Calculated properties

## orthorhombic TiNbRu4IrAl3 (No. 38)
r2SCAN results
volume of the conventional unit cell (20 atoms): 284.3 Å³
volume per atom: 14.22 Å³

## hexagonal ErNi6Si4 (No. 187)
r2SCAN results
volume of the unit cell (11 atoms): 135.6 Å³

## trigonal Mg2Zn2S3Te (No. 156)
PET-MAD-S 1.6 (machine-learned potential) results
cell volume: 186.9 Å³
number of formula units Z: 1

## antifluorite potassium oxide
PBEsol results
unit-cell volume (Z = 4): 255.7 Å³

## tetragonal La2Ni4ZnGa3 (No. 115)
r2SCAN results
unit-cell volume: 172.7 Å³
number of atoms in the cell: 10

## Cu2MgGeTe4 (I-42m)
HSE06 results
conventional cell volume: 458.1 Å³
number of atoms in the cell: 16

## MgZnAl4O8 (F-43m)
MACE-MPA-0 (machine-learned potential) results
volume of the unit cell: 545.1 Å³
number of formula units Z: 4

## tetragonal MgHfCu4Zn2 (No. 123)
r2SCAN results
volume of the unit cell (8 atoms): 112.5 Å³

## cubic Sr3In (No. 225)
PBE results
cell volume V: 650.1 Å³
number of atoms in the cell: 16

## PbGe (P3m1)
PBEsol results
cell volume: 252.0 Å³
number of atoms in the cell: 8

## cubic AuLi (No. 198)
r2SCAN results
volume of the unit cell (Z = 4): 122.6 Å³

## wolframite-type scandium tantalate
PBEsol results
unit cell volume (Z = 2): 138.5 Å³

## trigonal CoCl2 (cobalt chloride) (No. 164)
rVV10 results
cell volume V: 62.06 Å³
number of atoms in the cell: 3

## monoclinic HfZr3O8 (No. 15)
MACE-MPA-0 (machine-learned potential) results
volume of the conventional unit cell: 559.5 Å³
number of formula units Z: 4
volume per atom: 11.66 Å³

## tetragonal Y5AgSe8 (No. 82)
SevenNet-0 (machine-learned potential) results
volume of the conventional unit cell: 667.9 Å³
number of atoms in the cell: 28

## La2MgZn3In4 (P-4m2)
r2SCAN results
volume of the unit cell: 236.3 Å³
number of formula units Z: 1
volume per atom: 23.63 Å³

## Ga3PAsSb (Imm2)
PET-MAD-S 1.6+D3(BJ) (machine-learned potential) results
unit cell volume: 281.1 Å³
number of formula units Z: 2

## β-InSe (P63/mmc)
LDA results
unit cell volume: 227.6 Å³
number of formula units Z: 4

## TaW (Pmm2)
EAM (force field) results
conventional cell volume (8 atoms): 139.2 Å³
volume per atom: 17.40 Å³

## alpha-magnesium antimonide
PBEsol results
unit cell volume (Z = 1): 129.1 Å³

## monoclinic Ba2Ag(BO3)2 (No. 12)
r2SCAN results
volume of the conventional unit cell: 314.8 Å³
number of formula units Z: 2

## orthorhombic Sr23MgHf4O32 (No. 65)
r2SCAN results
cell volume: 2050 Å³
number of atoms in the cell: 120
volume per atom: 17.08 Å³

## rhombohedral YAgTe2 (No. 166)
r2SCAN+rVV10 results
unit cell volume (hexagonal axes): 345.5 Å³
number of atoms in the cell: 12

## NaCaCdInBr6 (R3)
r2SCAN+rVV10 results
volume of the conventional unit cell (hexagonal axes, Z = 3): 937.3 Å³